First-principles data

alpha-manganese molybdate (C2/m), element: O; r2SCAN+U; surface oxygen vacancy formation energy 4.49 eV